Calculations on mobile holes (h⁺) in CaMgP₂Se₆ in R3, No. 146 with HSE06 + SOC yield a Seebeck coefficient S at room temperature and doping concentration 1e+18 cm⁻³ of 660 μV K⁻¹, a Seebeck coefficient S at room temperature and doping concentration 1e+19 cm⁻³ of 462 μV K⁻¹, a Seebeck coefficient S at room temperature and doping concentration 1e+20 cm⁻³ of 266 μV K⁻¹ and a Seebeck coefficient S at room temperature and doping concentration 1e+21 cm⁻³ of 85 μV K⁻¹.
With HSE06 + SOC, we obtain for electrons in Lu2Ge2O7 in C2/m a Seebeck coefficient S at room temperature and doping concentration 1e+18 cm⁻³ of -378 μV K⁻¹, a Seebeck coefficient S at room temperature and doping concentration 1e+19 cm⁻³ of -190 μV K⁻¹ and a Seebeck coefficient S at room temperature and doping concentration 1e+20 cm⁻³ of -57 μV K⁻¹.
With HSE06 + SOC, we obtain for holes in As2Te5 in C2/m a Seebeck coefficient S at room temperature and doping concentration 1e+18 cm⁻³ of 27 μV K⁻¹, a Seebeck coefficient S at room temperature and doping concentration 1e+19 cm⁻³ of 38 μV K⁻¹, a Seebeck coefficient S at room temperature and doping concentration 1e+20 cm⁻³ of 55 μV K⁻¹ and a Seebeck coefficient S at room temperature and doping concentration 1e+21 cm⁻³ of 32 μV K⁻¹.
With HSE06 + SOC, we obtain for electrons in ZnMoO4 in P-1 a Seebeck coefficient S at room temperature and doping concentration 1e+18 cm⁻³ of -670 μV K⁻¹, a Seebeck coefficient S at room temperature and doping concentration 1e+19 cm⁻³ of -472 μV K⁻¹, a Seebeck coefficient S at room temperature and doping concentration 1e+20 cm⁻³ of -275 μV K⁻¹ and a Seebeck coefficient S at room temperature and doping concentration 1e+21 cm⁻³ of -89 μV K⁻¹.
With HSE06 + SOC, we obtain for electrons in AsPO4 in Pnma a Seebeck coefficient S at room temperature and doping concentration 1e+18 cm⁻³ of -649 μV K⁻¹, a Seebeck coefficient S at room temperature and doping concentration 1e+19 cm⁻³ of -451 μV K⁻¹, a Seebeck coefficient S at room temperature and doping concentration 1e+20 cm⁻³ of -254 μV K⁻¹ and a Seebeck coefficient S at room temperature and doping concentration 1e+21 cm⁻³ of -78 μV K⁻¹.
With HSE06 + SOC, we obtain for electrons in Hg4Te3Se in Pmn21 a Seebeck coefficient S at room temperature and doping concentration 1e+18 cm⁻³ of -96 μV K⁻¹ and a Seebeck coefficient S at room temperature and doping concentration 1e+19 cm⁻³ of -44 μV K⁻¹.
Calculations on mobile holes (h⁺) in BiSe₂ in C2/m, No. 12 with r²SCAN + SOC (remark: The undoped crystal's own electrons and holes change the coefficient by 10 μV/K or more up to 10¹⁸ per cm³ at 600 K and up to 10¹⁹ at 900 K, and the second set's often at heavier doping and lower temperature too. Those values hang on the gap, and on giving electrons and holes the same relaxation time. r2SCAN usually makes a gap too narrow. HSE06 gives these bands a gap of 0.99 eV) yield a Seebeck coefficient S at room temperature and doping concentration 1e+18 cm⁻³ of 490 μV K⁻¹, a Seebeck coefficient S at room temperature and doping concentration 1e+19 cm⁻³ of 302 μV K⁻¹, a Seebeck coefficient S at room temperature and doping concentration 1e+20 cm⁻³ of 175 μV K⁻¹ and a Seebeck coefficient S at room temperature and doping concentration 1e+21 cm⁻³ of 89 μV K⁻¹.
With r²SCAN + SOC, we obtain for electrons in MoO3 in R3c a Seebeck coefficient S at room temperature and doping concentration 1e+18 cm⁻³ of -660 μV K⁻¹, a Seebeck coefficient S at room temperature and doping concentration 1e+19 cm⁻³ of -462 μV K⁻¹, a Seebeck coefficient S at room temperature and doping concentration 1e+20 cm⁻³ of -266 μV K⁻¹ and a Seebeck coefficient S at room temperature and doping concentration 1e+21 cm⁻³ of -105 μV K⁻¹.
Calculations on mobile holes (h⁺) in SnIrS in P2₁/c, No. 14 with r²SCAN + SOC (remark: The undoped crystal's own electrons and holes change the coefficient by 10 μV/K or more up to 10¹⁹ per cm³ at 600 K and up to 10¹⁹ at 900 K, and the second set's often at heavier doping and lower temperature too. Those values hang on the gap, and on giving electrons and holes the same relaxation time. r2SCAN usually makes a gap too narrow. HSE06 gives these bands a gap of 0.70 eV) yield a Seebeck coefficient S at room temperature and doping concentration 1e+18 cm⁻³ of 398 μV K⁻¹, a Seebeck coefficient S at room temperature and doping concentration 1e+19 cm⁻³ of 210 μV K⁻¹, a Seebeck coefficient S at room temperature and doping concentration 1e+20 cm⁻³ of 74 μV K⁻¹ and a Seebeck coefficient S at room temperature and doping concentration 1e+21 cm⁻³ of 27 μV K⁻¹.
With r²SCAN + SOC, we obtain for mobile holes (h⁺) in CaSn₅Te₆ in C2/m, No. 12 (remark: The undoped crystal's own electrons and holes change the coefficient by 10 μV/K or more up to 10¹⁸ per cm³ at 600 K and up to 10¹⁹ at 900 K, and the second set's often at heavier doping and lower temperature too. Those values hang on the gap, and on giving electrons and holes the same relaxation time. r2SCAN usually makes a gap too narrow. HSE06 gives these bands a gap of 0.51 eV) a Seebeck coefficient S at room temperature and doping concentration 1e+18 cm⁻³ of 238 μV K⁻¹, a Seebeck coefficient S at room temperature and doping concentration 1e+19 cm⁻³ of 156 μV K⁻¹, a Seebeck coefficient S at room temperature and doping concentration 1e+20 cm⁻³ of 95 μV K⁻¹ and a Seebeck coefficient S at room temperature and doping concentration 1e+21 cm⁻³ of 39 μV K⁻¹.
With HSE06 + SOC, we obtain for conduction-band electrons in Y₃NTe₃ in P2₁/c, No. 14 a Seebeck coefficient S at room temperature and doping concentration 1e+18 cm⁻³ of -548 μV K⁻¹, a Seebeck coefficient S at room temperature and doping concentration 1e+19 cm⁻³ of -352 μV K⁻¹, a Seebeck coefficient S at room temperature and doping concentration 1e+20 cm⁻³ of -171 μV K⁻¹ and a Seebeck coefficient S at room temperature and doping concentration 1e+21 cm⁻³ of -52 μV K⁻¹.
Calculations on mobile holes (h⁺) in Ho₂O₂(SO₄) in C2/c, No. 15 with DFT-HSE06 yield a Seebeck coefficient S at room temperature and doping concentration 1e+18 cm⁻³ of 777 μV K⁻¹, a Seebeck coefficient S at room temperature and doping concentration 1e+19 cm⁻³ of 578 μV K⁻¹, a Seebeck coefficient S at room temperature and doping concentration 1e+20 cm⁻³ of 380 μV K⁻¹ and a Seebeck coefficient S at room temperature and doping concentration 1e+21 cm⁻³ of 184 μV K⁻¹.